Simulation summary

Sr5Ge3H in I4/mcm; r2SCAN; K0 36 GPa
In₂Cu₃Ni in P3̄m1, #164; HSE06; K0 114 GPa
BaCuCr2O8 in P-1; r2SCAN; K0 51 GPa
Hf₂SrO₅ in Amm2, #38; r2SCAN; K0 174 GPa
Lu6AsS4 in Cmcm; r2SCAN; K0 96 GPa
LaC₆N₉ in Cmcm, #63; r2SCAN; K0 29 GPa
SrCaMnP₂O₈ in P1̄, #2; r²SCAN+U; K0 80 GPa
cristobalite-type PON in I2₁2₁2₁, #24; r2SCAN; K0 58 GPa; vs experiment: PON (cristobalite-type, I-42d): bulk modulus 83 GPa (298 K, nonhydrostatic compression, Birch-Murnaghan fit spanning a subtle transition at 12-20 GPa, synchrotron X-ray diffraction)
Cu₃La₂Ca in P4/mmm, #123; r2SCAN; K0 48 GPa
Ta₇BiO₁₉ in P6̄c2, #188; r2SCAN; K0 200 GPa
TiS in Pnma, #62; r2SCAN; K0 132 GPa
SnRhY in P6̄2m, #189; r2SCAN; K0 116 GPa